DFT results

formula & space group & theory & direct absorption edge (α = 1 μm⁻¹) [eV] & theoretical blueshift of the absorption onset from the bandgap [eV] & direct absorption edge (α = 10 μm⁻¹) [eV] & coefficient of direct absorption for 589 nm light [per μm] & maximum theoretical PV efficiency for a 0.5-micrometer-thick absorber (direct absorption only) [%] \\
\hline
Sr$_3$Pd$_2$O$_6$ & C2/c & r²SCAN shifted to the HSE06 gap & 3.30 & 0.10 & 3.63 & 0.00 & 2.2 \\
KNaCeF6 & P-3 & r²SCAN shifted to the HSE06 gap & 4.65 & 0.08 & 4.75 & 0.00 & 0.0 \\